According to r2SCAN, LiYAu4 intermetallic (F-43m, cubic) has a magnetization M of 0.0 μ_B/atom.